{"formula": "SrLi₂GeS₂Se₂", "sg": "C2", "case": "(001) plane strained biaxially by +2%", "xc": "DFT (r2SCAN)", "elastic strain energy [meV per atom]": 4.717, "half-trace of the in-plane stress tensor (compression negative) [GPa]": 1.624}
{"formula": "Y₂Cr₂C₃", "sg": "C2/m", "case": "(001) plane strained biaxially by +1%", "xc": "PET-OMat-S (machine-learned potential)", "elastic strain energy [meV per atom]": 2.192, "half-trace of the in-plane stress tensor (compression negative) [GPa]": 2.492}